Computed values

When Pd7Ge2Sb (I4/mmm) is calculated with DFT (r2SCAN), the plasma frequency is 4.94 eV, the rms Fermi velocity is 6.60 ×10⁵ m/s, the resistivity times mean free path is 14.0 ×10⁻¹⁶ Ω m², the lowest plasma frequency is 4.67 eV, the highest plasma frequency is 5.08 eV and the resistivity times mean free path along best axis is 13.2 ×10⁻¹⁶ Ω m².

We ran DFT (r2SCAN) on Fe2IrGe (F-43m) and found that its plasma frequency is 5.56 eV, its rms Fermi velocity is 5.27 ×10⁵ m/s, its resistivity times mean free path is 10.4 ×10⁻¹⁶ Ω m² and its spin polarisation of current is 74 %.